Computed values

Formula  Space group  System  Method  Remark  Result
(11-20) BaGeF6 surface  R-3m  outermost layer 2 F, subsurface BaGeF2  DFT-r2SCAN  -  outer atoms move out from slab middle (F) 0.01 Å
Pb3GeBr8  R-3m  -  r2SCAN+rVV10  -  distance to the next valence band 0.28 eV
CaPdF4  I4/mcm  valence-band holes  HSE06+SOC  The holes are so heavy that they may hop rather than move in bands, which the calculation assumes  Seebeck coefficient at 600 K (doping 1e+18 per cm³) 853 μV/K; Seebeck coefficient at 600 K (doping 1e+19 per cm³) 654 μV/K; Seebeck coefficient at 600 K (doping 1e+20 per cm³) 456 μV/K; Seebeck coefficient at 600 K (doping 1e+21 per cm³) 256 μV/K
Hf3MnAl3Si2  P-62m  -  DFT-r2SCAN  -  energy of formation -0.5 eV per atom
Y3GaS6  Cmc21  holes  r2SCAN+SOC  -  highest power factor over relaxation time (with a coefficient of at least 100 microvolt per K, 300 K) 9.4 ×10¹⁰ W/(m K² s)
CuBSe2  C2/m  -  r2SCAN+SOC  The undoped crystal's own electrons and holes change the coefficient by 10 μV/K or more up to 10²¹ per cm³ at 300 K, up to 10²¹ at 600 K and up to 10²¹ at 900 K, and the second set's often at heavier doping and lower temperature too. Those values hang on the overlap, and on giving electrons and holes the same relaxation time. r2SCAN can close a real gap  undoped Seebeck coefficient with scattering by density of states (300 K) 16 μV/K; undoped Seebeck coefficient with scattering by density of states (600 K) 27 μV/K; undoped Seebeck coefficient with scattering by density of states (900 K) 30 μV/K
GaVMo3S8  R3m  -  DFT-HSE06  -  calculated band gap 0.7 eV
ScCrSi  Pnma  -  DFT-r2SCAN  -  field gradient Vzz (Sc) -0.68 ×10²¹ V/m²; field gradient's asymmetry (Sc) 0.21; quadrupole coupling size (Sc) 3.62 MHz; highest NQR line (Sc) 0.771 MHz; field gradient Vzz (Cr) 0.75 ×10²¹ V/m²; field gradient's asymmetry (Cr) 0.54
SrWN3  P1  -  DFT-HSE06  -  electronic permittivity 6.58; refractive index 2.57; birefringence 0.461; reflectance below the gap 0.193; electronic polarisability 11.2 Å³ per formula unit
In4GaP3Sb2  R3m  -0.8% biaxial strain in the (11-20) plane  DFT-HSE06  -  energy relative to the unstrained cell 0.964 meV/atom; mean in-plane stress, positive in tension -0.902 GPa
PdCu4  C2/m  B_i^0 center, supercell of 30 atoms  DFT-PBEsol  -  density of states within about 0.4 eV of the Fermi level 0.329 states/eV per atom
Sr2SnO4  P42/ncm  -  DFT-r2SCAN  no self-trapped carrier was found  electron self-trapping energy 0.00 eV
BaAuSn2Ge  I4mm  -  DFT-r2SCAN  metallic, and in good metals electrons carry most of the heat  bulk over shear modulus 1.98; longitudinal sound speed 3.52 km/s; transverse sound speed 1.94 km/s; mean sound speed 2.16 km/s; Debye temperature 216 K; minimum lattice thermal conductivity 0.46 W/(m K)
SrLaAgGe  F-43m  -  DFT-r2SCAN  -  density 6.116 g/cm³; mean distance to the nearest neighbour 3.299 Å; lattice constant a 7.618 Å; mean distance from the Ge site to its 8 nearest neighbours 3.299 Å
Ni3Sn5Sb  P2/m  -  DFT-r2SCAN  -  electrons per atom (filled shells, Sb 5s) 1.7; band centre from the Fermi level (filled shells, Sb 5s) -9.44 eV; electrons per atom (filled shells, Sb 5p) 3.3; band centre from the Fermi level (filled shells, Sb 5p) -3.33 eV
LaOsSbO6  P312  -  DFT-PBEsol  -  lowest optical phonon at the zone centre (negative if imaginary) 111.6 cm⁻¹